Computed values

Crystal, Space group, System, Functional, Result
Ga4BiSb3, P-43m, "wavelength: 250, thickness: 10", DFT (PBEsol), solar-weighted absorptance of a planar surface 53 %; daylight transmittance at a film thickness of 10 nm 30 %; width of the energy window where the principal components of Re ε differ in sign 0.00 eV; polarization contrast in reflectance at 250 nm 0 points
Bi4GeS4, P-3m1, -, r²SCAN+D4, solar-weighted absorptance of a planar surface 56 %; LSPR quality factor −ε′/ε″ (λ = 633 nm) 0.00; 633 nm reflectivity 43 %; polarization contrast in reflectance at 633 nm 9 points